Formula	Symmetry	Method	Result
SnAgSiGeTe4	P2/m	SevenNet-l3i5 (machine-learned potential)	cell volume 218.7 Å³; number of formula units Z 1; volume per atom 27.34 Å³
Al5CuTe8	C2	r2SCAN+rVV10	unit cell volume (28 atoms) 843.6 Å³
BiAgK2	Cmcm	PBE	volume of the unit cell (Z = 4) 593.4 Å³; volume per atom 37.08 Å³
Cu12MnTm	Fm-3c	PBE	volume of the unit cell (112 atoms) 1543 Å³
CdCu2Cl4	P-42m	HSE06	volume of the unit cell 172.6 Å³; number of formula units Z 1
AgGe	Cmcm	HSE06	unit-cell volume 147.4 Å³; number of atoms in the cell 8
PtN2	Pa-3	MACE-MPA-0 (machine-learned potential)	volume of the unit cell (Z = 4) 117.5 Å³
NaCl-type scandium phosphide	-	LDA	cell volume V (Z = 4) 141.3 Å³; volume per atom 17.67 Å³
InRb3P2	Ibam	r²SCAN	volume of the unit cell (Z = 4) 832.6 Å³
KBr2Cl6	C2/c	r2SCAN+rVV10	cell volume (36 atoms) 1031 Å³; volume per atom 28.64 Å³
SnMgGe2O4	Cm	LDA	cell volume 209.6 Å³; number of formula units Z 2
cubic SZO	Pm-3m	RPBE	volume of the unit cell 74.07 Å³; number of atoms in the cell 5; volume per atom 14.81 Å³
OsSn11Li8Br32	C2/m	HSEsol	conventional cell volume 3191 Å³; number of formula units Z 2; volume per atom 30.68 Å³
SnSTe	C2/m	r2SCAN+rVV10	unit cell volume (Z = 4) 345.0 Å³
wurtzite GaSb	P63mc	PW91	unit cell volume (4 atoms) 119.4 Å³
Bi2Zn2Ba	P-3m1	PBEsol	unit-cell volume (5 atoms) 150.6 Å³
SnV6Si	Pm-3	r²SCAN	unit-cell volume 111.3 Å³; number of formula units Z 1
Cu6YLa2	P6/mmm	r²SCAN	unit cell volume 177.9 Å³; number of formula units Z 1
RuCoO4	Cmmm	r²SCAN	cell volume (Z = 2) 113.6 Å³; volume per atom 9.470 Å³
AlGa4AsP3Sb	Cm	PBEsol	conventional cell volume (20 atoms) 443.3 Å³
orthorhombic SnTi3	-	r2SCAN+rVV10	volume of the conventional unit cell (16 atoms) 285.8 Å³; volume per atom 17.86 Å³
PdMoTi2	P4/mmm	HISS	unit cell volume 62.11 Å³; number of formula units Z 1
zinc-blende boron phosphide	F-43m	SCAN	volume of the conventional unit cell 92.64 Å³; number of formula units Z 4; volume per atom 11.58 Å³
Al2Ga2BSb5	R3m	PET-OMAD-S (machine-learned potential)	unit cell volume (hexagonal axes) 795.9 Å³; number of atoms in the cell 30; volume per atom 26.53 Å³